{"compound": "Sr₇CaMn₄Ge₈O₄S₂₄", "space_group": "Cm", "method": "hybrid DFT (HSE06)", "calculated electronic band gap [eV]": 3.45}
{"compound": "SrPuO₅", "space_group": "C2/c", "method": "DFT (r2SCAN)", "effective density of states for holes at T = 300 K [per cm³]": 5.2e+19, "spacing between the uppermost valence band and the next one of like spin [eV]": 0.09, "absolute energy difference between the majority- and minority-spin VBMs [eV]": 0.10}